First-principles data

Calculations on monoclinic Zn2SeO5 [No. 15] with r²SCAN yield a magnetic moment of 0.00 μB per formula unit.
Calculations on CaThN2 [R-3m] with HSE06+D3 yield a total magnetic moment of 0.00 μB/formula unit.
Calculations on orthorhombic Na2Pd3Se4 [No. 71] with r²SCAN yield a total spin moment per formula unit of 0.00 μB.
With r²SCAN+rVV10, we obtain for monoclinic CsY16Ni14Bi14Te4 [No. 6] a net moment m per formula unit of 0.00 Bohr magnetons.
Calculations on Heusler MgPd2Sb with r²SCAN yield a net magnetic moment of 0.00 μB/formula unit.
With DD-r²SCANH, we obtain for double perovskite Ba2GdSbO6 (remark: other calculations of this phase find no net moment) a magnetic moment per formula unit of 7.0 μB.
Calculations on orthorhombic Sr2Zn3O5 [No. 71] with r²SCAN yield a magnetic moment per formula unit of 0.00 μB.
With r²SCAN+rVV10, we obtain for orthorhombic Cs3HgI5 [No. 61] a magnetic moment of 0.00 μB per formula unit.
With HSE, we obtain for trigonal BaOsFeO6 [No. 149] (remark: doubtful: the run may have ended in a false, metastable or unconverged electronic or spin state) a magnetic moment of 0.00 μB/formula unit.
Calculations on monoclinic Cu17Al16Si4O42 [No. 8] with r²SCAN+U+rVV10 (remark: the magnetic order is undecided) yield a magnetic moment of 3.00 μB per formula unit.
Calculations on tetragonal Ag22Cu8TiTa8MoTe36Se4 [No. 81] with r²SCAN+rVV10 yield a total spin moment of 0.00 μB/formula unit.
Calculations on orthorhombic PrLuSe3 [No. 63] with r²SCAN+rVV10 (remark: 4f moments left out) yield a magnetic moment of 0.00 μB/formula unit.
With HSE, we obtain for tetragonal CsGaPo2 [No. 140] a magnetic moment of 0.00 μB/formula unit.
Calculations on tetragonal CaAg2O4 [No. 88] with HSE yield a total spin moment per formula unit of 0.00 μB.
Calculations on Eu3TcO6 [R-3] with r²SCAN yield a magnetic moment of 22.0 μB/formula unit.
Calculations on BaGe5 [Imma] with r²SCAN yield a magnetic moment of 0.00 μB per formula unit.
With HSE, we obtain for Li5CuS3 [I-4m2] a total spin moment of 0.00 μB per formula unit.
Calculations on double perovskite Ca2CrMoO6 with r²SCAN yield a net moment per formula unit of 2.0 μB.
With r²SCAN+rVV10, we obtain for rhombohedral Ca2ZrN2 [No. 166] a magnetic moment per formula unit of 0.00 μB.
With r²SCAN, we obtain for CaCoPtGe2 [I-4m2] a total magnetic moment of 0.00 μB/formula unit.
Calculations on orthorhombic LaCoNi4 [No. 65] with r²SCAN yield a magnetic moment per formula unit of 3.21 μB.
With r²SCAN, we obtain for Ti5SiBi2 [I4/mcm] a total magnetization of 0.00 μB per formula unit.
Calculations on tetragonal NaNb4O5Cl [No. 123] with r²SCAN yield a net magnetic moment of 0.00 μB per formula unit.
Calculations on orthorhombic RbOH [No. 38] with r²SCAN+rVV10 yield a total magnetization of 0.00 μB per formula unit.
With r²SCAN+rVV10, we obtain for monoclinic Sc6As5Te [No. 12] a total spin moment of 0.00 μB per formula unit.
With r²SCAN, we obtain for CrO2 [Pnma] a total magnetic moment per formula unit of 2.00 μB.
With r²SCAN+rVV10, we obtain for KLiF2 [P4/nmm] a total magnetic moment of 0.00 μB/formula unit.
With r²SCAN+rVV10, we obtain for orthorhombic ZnAlPSe [No. 31] a magnetic moment of 0.00 μB/formula unit.
With r²SCAN, we obtain for rhombohedral Ca2Mg15Ag2 [No. 166] a total magnetization of 0.00 μB per formula unit.
Calculations on monoclinic BaCu8Mg2V6O26 [No. 6] with r²SCAN+U yield a total magnetic moment per formula unit of 0.00 μB.
Calculations on tetragonal RuIr4Co3 [No. 123] with r²SCAN-L yield a magnetic moment of 4.07 μB per formula unit.
With HSE06+D3, we obtain for monoclinic BS [No. 12] a total spin moment of 0.00 μB/formula unit.